Q: What does r²SCAN+rVV10 give for a sheet of VP2S6 (No. 146) (1L)?
A: The cleavage energy Ecl is 0.28 J m-2.

Task: estimate the r²SCAN with HSE06 band edges result for Sb vacancy in Zn2Si2SbAs3 (C2) (in the growth that favours it most) (remark: further charges may be stable).
Answer: formation energy in the +1 charge state with the Fermi level at the valence band maximum 2.52 eV, formation energy in the 0 charge state with the Fermi level at the valence band maximum 2.32 eV and formation energy in the -1 charge state with the Fermi level at the valence band maximum 2.70 eV

Task: estimate the r²SCAN+rVV10 result for In2BiP (I-42d).
Answer: net spin moment 0.00 Bohr magnetons per atom

Task: estimate the r²SCAN + spin-orbit coupling result for electrons in Ga2TiO5 (C2/c).
Answer: 600 K Seebeck coefficient when doped to 1e+18 carriers per cubic centimeter -695 μV/K, 600 K Seebeck coefficient when doped to 1e+19 carriers per cubic centimeter -497 μV/K, 600 K Seebeck coefficient when doped to 1e+20 carriers per cubic centimeter -299 μV/K and 600 K Seebeck coefficient when doped to 1e+21 carriers per cubic centimeter -107 μV/K

Task: estimate the r²SCAN+rVV10 result for RaPb2S3 (No. 71).
Answer: average atomic basin volume of radium from Bader analysis 30.0 Å3, average atomic basin volume of lead from Bader analysis 26.0 Å3 and average atomic basin volume of sulfur from Bader analysis 31.3 Å3

Q: What does DFT-r2SCAN give for DyBi2O4Br (P4/mmm) (at 300 K)?
A: The phonon thermal conductivity is 7.0 W/m·K, the lattice contribution to thermal conductivity in the isotopically pure limit is 7.1 W/m·K, the κ_lat (grain size 100 nm) is 4.9 W/m·K, the lattice thermal diffusivity is 3.4 mm²/s, the volumetric heat capacity at constant volume is 2.04 MJ/(m³ K) and the mode-heat-capacity-weighted average anharmonic linewidth as a percentage of frequency is 2.7.

Task: estimate the r²SCAN+rVV10 result for a (110) slab of Rb2SrBr4 (No. 55).
Answer: surface energy 0.25 J m-2

Task: estimate the r²SCAN+U and HSE06 result for Mg2InWO6 (No. 1).
Answer: ε(0) 15.0

Q: What does DFT-r2SCAN give for LaNi9In2 (No. 127)?
A: The 5d-projected local density of states at the Fermi level per eV per lanthanum atom is 0.32, the 4f-projected local density of states at the Fermi level per eV per lanthanum atom is 0.080, the 3d-projected local density of states at the Fermi level per eV per nickel atom is 0.80, the 5s-projected local density of states at the Fermi level per eV per indium atom is 0.063 and the 5p-projected local density of states at the Fermi level per eV per indium atom is 0.27.

Task: estimate the r²SCAN+rVV10 result for Ba2TiAs3 (Cmcm).
Answer: principal EFG component Vzz at the Ba site 9.02 ×10²¹ V/m², electric field gradient asymmetry η at the barium nucleus 0.14, absolute value of the nuclear quadrupole coupling constant of barium 51.4 MHz, maximum barium nuclear quadrupole resonance (NQR) frequency 25.8 MHz, principal EFG component Vzz at the Ti site -2.63 ×10²¹ V/m² and electric field gradient asymmetry η at the titanium nucleus 0.13

Task: estimate the DFT-r2SCAN result for Cu2Au5Zn5 (No. 12).
Answer: average atomic basin volume of copper from Bader analysis 11.9 Å3, average atomic basin volume of gold from Bader analysis 19.4 Å3 and average atomic basin volume of zinc from Bader analysis 11.8 Å3

Q: What does DFT-r2SCAN give for a (001) slab of Y2PtSi (No. 38)?
A: The surface energy is 0.95 J m-2.

Task: estimate the PET-OMAD-S (machine-learned potential) result for HfZr5Ga3N3 (Cm).
Answer: E_f -1.26 eV/atom

Task: estimate the DFT-r2SCAN result for a (001) slab of V2MnRu (No. 123) (V termination above Mn and, on the other side, Ru termination above V).
Answer: averaged surface energy E_surf 2.66 J m-2 and azimuthally averaged mean surface stress (tensile > 0) 1.9 N/m

Q: What does r²SCAN+U and HSE06 give for MgV3O6 (No. 1)?
A: The ε(0) is 12.2.

Q: What does r²SCAN+rVV10 with HSE06 band edges give for P-4m2 AlGaAs2(112) [zincblende (110)] on Fm-3m NaI(110)?
A: The band offset VBM(film) − VBM(substrate) is 1.82 eV and the band offset CBM(film) − CBM(substrate) is -0.90 eV.